Calculated properties

| crystal | space group | system | method | linear specific heat coefficient γ [mJ/(mol K²)] |
|---|---|---|---|---|
| lanthanum ruthenium germanide (LaRuGe) | P4/nmm, #129 | - | PBEsol+DMFT | 5.697 |
| NiS2 | P21/c | - | PBEsol+DMFT | 2.532 |
| Zr<sub>3</sub>Hf<sub>2</sub>TiGeSi<sub>2</sub> | Amm2, #38 | - | PBEsol+DMFT | 11.772 |
| hafnium iron nitride (Hf<sub>2</sub>FeN) | P6<sub>3</sub>/mmc, #194 | cell parameters taken from Hf<sub>2</sub>GaN | PBEsol+DMFT | 14.600 |